Calculations on In3RuLa3Ge2 (P-62m, #189) with r²SCAN yield a distance to the convex hull of 6 meV per atom, a cohesive energy per atom of 4.42 eV/atom, a density of states at the Fermi level of 0.44 per eV per atom, a γ_band of 9.45 mJ/(mol K²) and a density of 7.53 g/cc. Calculations on EuGd2Te4 (P2/m) with r²SCAN+rVV10 yield a distance to the convex hull of 15 meV per atom, a cohesive energy per atom of 4.72 eV/atom, a density of states at the Fermi level of 0.19 per eV per atom, a γ_band of 3.08 mJ/(mol K²), a density of 6.49 g/cc and a formation energy with SOC of -1.719 eV/atom. Calculations on PdSr3Ba (Cmmm, #65) with r²SCAN+rVV10 yield a distance to the convex hull of 5 meV per atom, a cohesive energy per atom of 2.77 eV/atom, a density of states at the Fermi level of 0.65 per eV per atom, a γ_band of 7.65 mJ/(mol K²) and a density of 3.60 g/cc. With r²SCAN+rVV10, we obtain for Ba5Cd2Sb5F (Cmcm) a distance to the convex hull of 0.0 meV per atom, a cohesive energy per atom of 3.66 eV/atom, a density of states at the Fermi level of 0.05 per eV per atom, a γ_band of 1.4 mJ/(mol K²), a density of 5.80 g/cc and a formation energy with SOC of -1.456 eV/atom. With r²SCAN, we obtain for Al4RhSrSi2 (P4/mmm, #123) a distance to the convex hull of 0.0 meV per atom, a cohesive energy per atom of 4.45 eV/atom, a density of states at the Fermi level of 0.20 per eV per atom, a γ_band of 3.68 mJ/(mol K²) and a density of 4.01 g/cc. Calculations on Cu2Pt3Ca (P6/mmm, #191) with r²SCAN yield a distance to the convex hull of 34 meV per atom, a cohesive energy per atom of 5.05 eV/atom, a density of states at the Fermi level of 0.46 per eV per atom, a γ_band of 6.60 mJ/(mol K²), a density of 12.32 g/cc and a formation energy with SOC of -0.545 eV/atom. Calculations on InAg2Ba2 (Immm, #71) with r²SCAN yield a distance to the convex hull of 28 meV per atom, a cohesive energy per atom of 2.82 eV/atom, a density of states at the Fermi level of 0.73 per eV per atom, a γ_band of 8.65 mJ/(mol K²) and a density of 6.36 g/cc. Calculations on CuHfSc (C2/m, #12) with r²SCAN yield a distance to the convex hull of 78 meV per atom, a cohesive energy per atom of 4.86 eV/atom, a density of states at the Fermi level of 0.75 per eV per atom, a γ_band of 5.28 mJ/(mol K²), a density of 8.38 g/cc and a formation energy with SOC of -0.104 eV/atom. Calculations on NbTaSi2Sb2 (P4mm, #99) with r²SCAN yield a distance to the convex hull of 33 meV per atom, a cohesive energy per atom of 5.19 eV/atom, a density of states at the Fermi level of 0.17 per eV per atom, a γ_band of 2.40 mJ/(mol K²), a density of 8.70 g/cc and a formation energy with SOC of -0.390 eV/atom. With r²SCAN+rVV10, we obtain for Y2CaP (R-3m, #166) a distance to the convex hull of 68 meV per atom, a cohesive energy per atom of 4.49 eV/atom, a density of states at the Fermi level of 0.71 per eV per atom, a γ_band of 6.64 mJ/(mol K²) and a density of 3.27 g/cc. Calculations on Ga6Tb (P4/nbm, #125) with r²SCAN yield a distance to the convex hull of 0.0 meV per atom, a density of states at the Fermi level of 0.13 per eV per atom, a γ_band of 2.17 mJ/(mol K²) and a density of 7.26 g/cc. Calculations on Sr2Ni4SnGe3 (P-4m2) with r²SCAN yield a distance to the convex hull of 64 meV per atom, a cohesive energy per atom of 4.16 eV/atom, a density of states at the Fermi level of 0.56 per eV per atom, a γ_band of 13.3 mJ/(mol K²), a density of 6.87 g/cc and a formation energy with SOC of -0.449 eV/atom. With r²SCAN+rVV10, we obtain for Sr4Ga2Bi5 (P2/m) a distance to the convex hull of 85 meV per atom, a cohesive energy per atom of 3.12 eV/atom, a density of states at the Fermi level of 0.37 per eV per atom, a γ_band of 9.5 mJ/(mol K²), a density of 7.05 g/cc and a formation energy with SOC of -0.703 eV/atom. With r²SCAN, we obtain for Cu3Ni3Ti2 (R32, #155) a distance to the convex hull of 34 meV per atom, a cohesive energy per atom of 4.63 eV/atom, a density of states at the Fermi level of 0.47 per eV per atom, a γ_band of 8.88 mJ/(mol K²) and a density of 7.88 g/cc. With r²SCAN, we obtain for V2ThSi2C (P4/mmm, #123) a distance to the convex hull of 0.0 meV per atom, a cohesive energy per atom of 6.08 eV/atom, a density of states at the Fermi level of 0.55 per eV per atom, a γ_band of 7.68 mJ/(mol K²), a density of 7.35 g/cc and a formation energy with SOC of -0.708 eV/atom. With r²SCAN, we obtain for Rh4CaB (P6/mmm, #191) a distance to the convex hull of 78 meV per atom, a cohesive energy per atom of 5.38 eV/atom, a density of states at the Fermi level of 0.92 per eV per atom, a γ_band of 12.96 mJ/(mol K²) and a density of 8.47 g/cc. With r²SCAN, we obtain for V5Ge2B (I4/mcm, #140) a distance to the convex hull of 49 meV per atom, a cohesive energy per atom of 5.16 eV/atom, a density of states at the Fermi level of 0.54 per eV per atom, a γ_band of 10.24 mJ/(mol K²) and a density of 6.88 g/cc. With r²SCAN, we obtain for AuCuBa2 (Pmc2_1, #26) a distance to the convex hull of 33 meV per atom, a cohesive energy per atom of 3.24 eV/atom, a density of states at the Fermi level of 0.62 per eV per atom, a γ_band of 5.88 mJ/(mol K²), a density of 6.76 g/cc and a formation energy with SOC of -0.392 eV/atom. Calculations on La2Pt4SnSb3 (P-4m2) with r²SCAN yield a distance to the convex hull of 34 meV per atom, a cohesive energy per atom of 5.14 eV/atom, a density of states at the Fermi level of 0.43 per eV per atom, a γ_band of 10.1 mJ/(mol K²), a density of 11.2 g/cc and a formation energy with SOC of -0.961 eV/atom. With r²SCAN+rVV10, we obtain for Pt3Se4 (R-3m, #166) a distance to the convex hull of 24 meV per atom, a cohesive energy per atom of 4.55 eV/atom, a density of states at the Fermi level of 0.31 per eV per atom, a γ_band of 5.11 mJ/(mol K²), a density of 10.7 g/cc and a formation energy with SOC of -0.372 eV/atom. Calculations on AuCu4Pd7 (P-3m1, #164) with r²SCAN yield a distance to the convex hull of 58 meV per atom, a cohesive energy per atom of 4.02 eV/atom, a density of states at the Fermi level of 0.69 per eV per atom, a γ_band of 19.7 mJ/(mol K²), a density of 11.67 g/cc and a formation energy with SOC of -0.046 eV/atom. Calculations on Co4La3Ge4 (I-43m, #217) with r²SCAN yield a distance to the convex hull of 40 meV per atom, a cohesive energy per atom of 4.75 eV/atom, a density of states at the Fermi level of 0.43 per eV per atom, a γ_band of 11.1 mJ/(mol K²) and a density of 7.60 g/cc. With r²SCAN, we obtain for Al2Ni6Sc3 (Im-3m, #229) a distance to the convex hull of 0.0 meV per atom, a cohesive energy per atom of 4.88 eV/atom, a density of states at the Fermi level of 0.56 per eV per atom, a γ_band of 14.4 mJ/(mol K²) and a density of 5.73 g/cc. Calculations on Ni4Ca2Ge3Si (P-4m2, #115) with r²SCAN yield a distance to the convex hull of 33 meV per atom, a cohesive energy per atom of 4.46 eV/atom, a density of states at the Fermi level of 0.50 per eV per atom, a γ_band of 11.8 mJ/(mol K²) and a density of 5.90 g/cc.